First-principles data

* NbSiSb (space group P4/nmm, #129): DFT-PBEsol unit cell volume 107.3 Å³, number of formula units Z 2, volume per atom 17.89 Å³
* BaPt₃Ga₅ (space group Cmcm, #63): DFT (r2SCAN) unit cell volume 701.3 Å³, number of formula units Z 4, volume per atom 19.48 Å³
* Sn2GeP4 (space group P21/m): DFT-PBE volume of the unit cell 394.2 Å³, number of atoms in the cell 14
* Ca₂PF (space group P3̄m1, #164): DFT (r2SCAN) unit cell volume (Z = 1) 90.19 Å³
* NbOs (space group Pm-3m): DFT (r2SCAN) cell volume V 31.96 Å³, number of formula units Z 1, volume per atom 15.98 Å³
* Sr₂CaO₃ (space group P3̄m1, #164): DFT-PBEsol volume of the conventional unit cell (Z = 1) 94.73 Å³, volume per atom 15.79 Å³
* Ta2NbC3 (space group Immm): DFT-PBEsol conventional cell volume (12 atoms) 131.6 Å³
* AgIn₂AsTe₂ (space group I4̄m2, #119): hybrid DFT (HSE06) volume of the unit cell (12 atoms) 385.7 Å³
* LaSc₃S₄ (space group Pm3̄m, #221): SCAN+rVV10 unit cell volume (Z = 1) 159.2 Å³
* zinc orthosilicate-IV: DFT (r2SCAN) unit cell volume 644.6 Å³, number of formula units Z 8, volume per atom 11.51 Å³
* Y₃B₁₂Se₂ (space group I4/mmm, #139): DFT (r2SCAN) cell volume (34 atoms) 449.1 Å³
* GdMgAg (space group P6̄2m, #189): DFT (r2SCAN) unit cell volume 215.4 Å³, number of formula units Z 3
* CoNi₃ (space group R3̄m, #166): PET-OMat-S (machine-learned potential) unit cell volume (hexagonal axes, 12 atoms) 129.3 Å³
* rhodium diselenide (space group P4₂/mnm, #136): DFT-PBE cell volume 130.8 Å³, number of formula units Z 2
* Cd2ZnSe3 (space group Imm2): DFT (r2SCAN) volume of the conventional unit cell 319.8 Å³, number of formula units Z 2
* MgPd₂Zn (space group P4/mmm, #123): DFT (r2SCAN) conventional cell volume (4 atoms) 58.60 Å³
* MnAlBr₆ (space group C2/m, #12): r²SCAN+U+rVV10 unit cell volume 455.2 Å³, number of formula units Z 2
* HgCdTe2 (space group P-4m2): PET-OMat-S+D3(BJ) (machine-learned potential) conventional cell volume 139.9 Å³, number of formula units Z 1
* V₂ReCuAs₂ (space group Imma, #74): PET-MAD-S 1.6 (machine-learned potential) conventional cell volume 345.3 Å³, number of atoms in the cell 24, volume per atom 14.39 Å³
* TaNb₂WC₄ (space group R3m, #160): PET-OMAD-S (machine-learned potential) conventional cell volume (hexagonal axes, Z = 3) 259.6 Å³
* LaRuIrP₂ (space group P4/nmm, #129): DFT-PBEsol unit cell volume 165.6 Å³, number of formula units Z 2, volume per atom 16.56 Å³
* Co₄AsP₃Se₄ (space group Cm, #8): DFT (r2SCAN) unit cell volume 364.1 Å³, number of formula units Z 2
* Pt₂TeI₂ (space group I4̄m2, #119): r²SCAN+D4 unit cell volume (Z = 2) 305.2 Å³
* D03-ordered triiron aluminide: MACE-MPA-0 (machine-learned potential) unit cell volume (16 atoms) 193.0 Å³, volume per atom 12.06 Å³
* Y6Au4AlGa (space group I4/mmm): PET-MAD-S 1.6 (machine-learned potential) unit cell volume 556.4 Å³, number of atoms in the cell 24
* Zn4As (space group Pm-3m): DFT (r2SCAN) volume of the conventional unit cell (Z = 1) 113.9 Å³
* HfTiTaFe (space group Fmmm, #69): DFT-PBEsol (remark: doubtful: it relaxed to a cell whose proportions differ from the given one's by over 8%) volume of the conventional unit cell (32 atoms) 511.8 Å³
* Na₁₅Ba₁₂MoAs₁₆ (space group Cm, #8): r²SCAN+rVV10 unit cell volume (88 atoms) 2441 Å³
* In₂Au₄SbP (space group I4/mmm, #139): SCAN+rVV10 unit-cell volume 332.9 Å³, number of atoms in the cell 16, volume per atom 20.81 Å³
* Si₅Ge₃Sn₂ (space group R3m, #160): DFT-PBEsol volume of the unit cell (hexagonal axes) 703.7 Å³, number of formula units Z 3
* K₂AgVSe₄ (space group Fddd, #70): r²SCAN+rVV10 unit-cell volume (64 atoms) 1790 Å³, volume per atom 27.97 Å³
* InSb3S2Te4 (space group Pm): rev-vdW-DF2 unit cell volume (10 atoms) 298.7 Å³